Computed values

compound	space group	theory	energy above the ground-state hull [meV/atom]	cohesion energy [eV/atom]	N(E$_F$) [per eV per atom]	band-structure Sommerfeld coefficient γ$_{band}$ [mJ/(mol K²)]	mass per unit volume [g/cc]	formation enthalpy with spin-orbit coupling [eV/atom]
V$_2$WMn	P4/mmm	DFT-r2SCAN	49	5.24	0.42	4.00	10.15	-0.099